Simulation summary

formula; symmetry; system; theory; mean isomer shift against Ru metal [mm/s]
La₂Ru₃; Cmce; Ru-99 Mossbauer data; r²SCAN; 0.22
LiRu2(P2O7)2; P-1; 99Ru Mössbauer spectrum; r²SCAN; -0.49
Yb₂Ru₃Ga₁₀; P4/mbm; Ru-99 Mossbauer data; r²SCAN; -0.46
MnRu₄Al₅; P4/mmm; Ru-99 Mossbauer data; r²SCAN; -0.41